Computed values

hybrid DFT (HSE06) predicts that monoclinic FeIr<sub>2</sub> (C2/m) (remark: not the ground state) has a magnetic moment per formula unit of 3.77 μB.
r²SCAN+rVV10 gives monoclinic Cl<sub>7</sub>Mn<sub>2</sub>Re (C2) (remark: the magnetic order is undecided) a magnetic moment per formula unit of 0.00 μB.
DFT (r2SCAN) gives rhombohedral As<sub>4</sub>PdTe<sub>8</sub>Ti<sub>8</sub> (R-3m) a magnetic moment per formula unit of 0.00 μB.
r²SCAN+rVV10 gives triclinic Na<sub>2</sub>O<sub>7</sub>Sn<sub>3</sub> (P-1) a magnetic moment per formula unit of 0.00 μB.